Calculated properties

Compound & Symmetry & Method & Result \\
\hline
TlSc$_{3}$B$_{4}$O$_{12}$ & R32, no. 155 & DFT (r2SCAN) & density of states effective mass for electrons 0.77 mₑ; conduction band effective density of states N$_{c}$ at 300 K 1.7e+19 cm^-3; energy distance from the lowest conduction band to the next 3.67 eV; effective mass (holes) 5.6 mₑ; effective hole mass for density of states calculations 11 mₑ; VB effective density of states at 300 K 9.6e+20 cm^-3 \\
yttrium technetium oxide Y$_{2}$Tc$_{2}$O$_{7}$ & Fd$\bar{3}$m, no. 227 & DFT (r2SCAN) & density of states effective mass for electrons 6.5 mₑ; conduction band effective density of states N$_{c}$ at 300 K 4.1e+20 cm^-3; separation between the lowest conduction band and the next one of the same spin 0.00 eV; effective mass (holes) 4.4 mₑ; effective hole mass for density of states calculations 4.5 mₑ; VB effective density of states at 300 K 2.4e+20 cm^-3 \\
mercury nitride HgN$_{3}$ & P2$_{1}$/c, no. 14 & r2SCAN+rVV10 & density of states effective mass for electrons 1.8 mₑ; conduction band effective density of states N$_{c}$ at 300 K 6.1e+19 cm^-3; energy distance from the lowest conduction band to the next 0.13 eV; effective mass (holes) 0.84 mₑ; effective hole mass for density of states calculations 1.8 mₑ; VB effective density of states at 300 K 5.8e+19 cm^-3 \\
cesium sodium zinc hydride CsNaZnH$_{4}$ & P2$_{1}$/m, no. 11 & DFT (r2SCAN) & density of states effective mass for electrons 0.89 mₑ; conduction band effective density of states N$_{c}$ at 300 K 2.1e+19 cm^-3; energy distance from the lowest conduction band to the next 0.27 eV; effective mass (holes) 1.7 mₑ; effective hole mass for density of states calculations 6.2 mₑ; VB effective density of states at 300 K 3.9e+20 cm^-3 \\
cadmium uranium fluoride CdUF$_{6}$ & Fm$\bar{3}$m, no. 225 & r2SCAN+U & density of states effective mass for electrons 5.8 mₑ; conduction band effective density of states N$_{c}$ at 300 K 3.5e+20 cm^-3; separation between the lowest conduction band and the next one of the same spin 0.11 eV; exchange splitting between the conduction band minima of the two spin channels 0.82 eV; effective hole mass for density of states calculations 24 mₑ; VB effective density of states at 300 K 2.9e+21 cm^-3 \\
Li2HgZnCl6 & R3 & DFT (r2SCAN) & density of states effective mass for electrons 0.52 mₑ; conduction band effective density of states N$_{c}$ at 300 K 9.3e+18 cm^-3; energy distance from the lowest conduction band to the next 3.08 eV; effective mass (holes) 4.9 mₑ; effective hole mass for density of states calculations 9.0 mₑ; VB effective density of states at 300 K 6.8e+20 cm^-3 \\
Cs$_{2}$OSeCl$_{4}$ & Cmcm, no. 63 & r2SCAN+rVV10 & density of states effective mass for electrons 2.9 mₑ; conduction band effective density of states N$_{c}$ at 300 K 1.3e+20 cm^-3; energy distance from the lowest conduction band to the next 0.00 eV; effective mass (holes) 3.4 mₑ; effective hole mass for density of states calculations 5.6 mₑ; VB effective density of states at 300 K 3.3e+20 cm^-3 \\
C$_{15}$H$_{14}$N$_{2}$O$_{2}$ & P$\bar{1}$, no. 2 & r2SCAN+rVV10 & density of states effective mass for electrons 5.0 mₑ; conduction band effective density of states N$_{c}$ at 300 K 2.8e+20 cm^-3; energy distance from the lowest conduction band to the next 0.08 eV; effective mass (holes) 10 mₑ; effective hole mass for density of states calculations 9.6 mₑ; VB effective density of states at 300 K 7.5e+20 cm^-3 \\